DFT results

Within r2SCAN+U+rVV10, Fe(CO3)(O2) (P1) (remark: has imaginary modes) is found to have a most imaginary phonon frequency of -38 cm^-1, a highest phonon frequency ω_max of 1572 cm^-1 and a highest longitudinal-optic mode frequency at the Brillouin zone centre of 1551 cm^-1. Within DFT (r2SCAN), Pt3Ga (I4/mcm) (remark: has imaginary modes) is found to have a most imaginary phonon frequency of -30 cm^-1 and a highest phonon frequency ω_max of 226 cm^-1.